DFT results

monoclinic La2YB3O9 (space group C2/c); PBEsol, at the ground state's structure; estimated energy of the trivalent cerium 5d state below the bottom of the conduction band: 0.65 eV
orthorhombic Sr2La2O5 (space group Cmce); r²SCAN+U, at the ground state's structure; estimated energy of the trivalent cerium 5d state below the bottom of the conduction band: 0.32 eV